formula & symmetry & system & theory & remark & result \\
\hline
ScMnIn$_5$ & #123 & - & r²SCAN & - & energy above hull 5 meV/atom; cohesive energy 2.99 eV/atom; states at Fermi level 0.41 per eV per atom; unenhanced Sommerfeld coefficient 6.79 mJ/(mol K²); density 7.07 g/cm³ \\
Cu$_{10}$Sn$_3$ in which Pt and Pb respectively replace 6 of 20 Cu and 1 of 6 Sn atoms & - & - & r²SCAN & it fails the test of stability & volume change on forming from the elements -8.03 %; heat of formation -0.175 eV/atom; energy above competing phases 0.10 eV/atom \\
barium manganese tetrafluoride (BaMnF$_4$) & #36 & - & r2SCAN+U & - & vibrational entropy (50 K) 21.0 J/(mol K); vibrational entropy (100 K) 60.6 J/(mol K); vibrational entropy (200 K) 131.4 J/(mol K); vibrational entropy (298 K) 182.4 J/(mol K); vibrational entropy (600 K) 281.4 J/(mol K); vibrational entropy (1000 K) 357.0 J/(mol K) \\
VPt$_6$Au & #123 & - & r²SCAN & - & energy above hull 17 meV/atom; cohesive energy 5.56 eV/atom; states at Fermi level 1.05 per eV per atom; unenhanced Sommerfeld coefficient 19.76 mJ/(mol K²); density 19.33 g/cm³; formation energy with spin-orbit coupling -0.273 eV/atom \\
NbIr (001) & #11 & 4.9 Å film & PBEsol+DMFT & - & electronic heat capacity coefficient γ 3.572 mJ/(mol K²) \\
SrMg3Si2 & C2/m & - & r²SCAN & - & vibrational entropy (50 K) 13.2 J/(mol K); vibrational entropy (100 K) 51.6 J/(mol K); vibrational entropy (200 K) 124.8 J/(mol K); vibrational entropy (298 K) 177.6 J/(mol K); vibrational entropy (600 K) 277.2 J/(mol K); vibrational entropy (1000 K) 352.8 J/(mol K) \\
TiVAl$_2$ & #123 & - & PBEsol+DMFT & - & electronic heat capacity coefficient γ 9.512 mJ/(mol K²) \\
MoCo3 & R-3m & on the lattice of TaCo3 & PBEsol+DMFT & - & electronic heat capacity coefficient γ 19.680 mJ/(mol K²) \\
Zr$_2$Ni$_3$Rh$_3$ & #47 & - & r²SCAN & - & energy above hull 0.0 meV/atom; cohesive energy 5.81 eV/atom; states at Fermi level 0.44 per eV per atom; unenhanced Sommerfeld coefficient 8.32 mJ/(mol K²); density 9.80 g/cm³ \\
Sr2CuAg & R3m & - & r2SCAN+rVV10 & - & energy above hull 48 meV/atom; cohesive energy 2.91 eV/atom; states at Fermi level 0.53 per eV per atom; unenhanced Sommerfeld coefficient 5.00 mJ/(mol K²); density 4.33 g/cm³ \\
Pd$_8$Al$_{21}$ in which Co and Zn respectively replace 2 of 16 Pd and 21 of 42 Al atoms & - & - & r²SCAN & it fails the test of stability & volume change on forming from the elements -1.28 %; heat of formation -0.444 eV/atom; energy above competing phases 0.072 eV/atom \\
AlCrGeO$_6$ & #102 & - & r2SCAN+U & - & isochoric heat capacity (50 K) 7.2 J/(mol K); isochoric heat capacity (100 K) 37.8 J/(mol K); isochoric heat capacity (200 K) 108.9 J/(mol K); isochoric heat capacity (298 K) 153.9 J/(mol K); isochoric heat capacity (600 K) 202.5 J/(mol K); isochoric heat capacity (1000 K) 216.0 J/(mol K) \\